Calculated properties

RbAgRe2O8 in C2/m was studied in r2SCAN + SOC, where its valence spin splitting equals 0.00 meV, its valence spin splitting coefficient α equals 0.00 eV Å, its conduction spin splitting equals 0.00 meV and its conduction spin splitting coefficient α equals 0.00 eV Å.
Within r²SCAN, triclinic ordered CuW₀.₇₅Mo₀.₂₅O₄ in P1, triclinic is found to have a hole mass (at 17° from [01−1]) of 4.2 m_e, a hole mass (at 19° from [1−1−1]) of 8.3 m_e and a hole mass (at 25° from the normal to the bc plane) of 22 m_e.